Simulation summary

## B2 HfPd, (100) facet, Pd termination above Hf
DFT-r2SCAN results
E_vac − EF: 4.49 eV

## ZnMn2Se4 (space group Fd-3m), (111) facet, Zn termination above 3 Se
DFT-r2SCAN results
E_vac − EF: 5.60 eV

## La3Ag2In4 (space group C2/m), (001) surface, ending in In over La
DFT-r2SCAN results
E_vac − EF: 3.49 eV

## Mg3TiRh4 (space group R-3m), (10-10) facet, film thickness 3.8 Å
DFT-HSE06 results
E_vac − EF: 3.98 eV

## Hf4Co2In5 (space group Pbam), (100) facet
DFT-r2SCAN results
E_vac − EF: 4.24 eV

## NdPdSn (space group Pnma), (100) facet, Nd termination above PdSn
DFT-r2SCAN results
E_vac − EF: 2.53 eV

## U2Ti (space group P6/mmm), (0001) surface, ending in half a plane of Ti over 2 U
DFT-r2SCAN results
E_vac − EF: 3.40 eV

## Ir3Si5 (space group P2_1/c), (10-1) facet, 4 Si termination above Ir
DFT-r2SCAN results
E_vac − EF: 4.80 eV

## MgNi3C (space group Pm-3m), (111) facet, a half layer of C termination above MgNi3
DFT-r2SCAN results
E_vac − EF: 4.70 eV

## ZnRuO4 (space group P2/c), (001) facet, O termination above O and ZnRu
DFT-r2SCAN results
E_vac − EF: 6.39 eV

## LiMg3Hg (space group Cmcm), (100) facet
DFT-r2SCAN results
E_vac − EF: 3.91 eV

## Zr2Si (space group I4/mcm), (112) facet
DFT-PBEsol results
E_vac − EF: 3.44 eV

## YPdSn (space group Pnma), (100) facet, Y termination above PdSn
DFT-r2SCAN results
E_vac − EF: 2.71 eV

## Tb2Mo3Si4 (space group P21/c), (100) surface, ending in Si over Tb
DFT-r2SCAN results
E_vac − EF: 4.11 eV

## BaPdSb (space group P-6m2), (10-10) surface, ending in Pd over Sb
r2SCAN+rVV10 results
E_vac − EF: 4.63 eV

## IrB (space group Cmcm), (100) facet
DFT-PBEsol results
E_vac − EF: 4.69 eV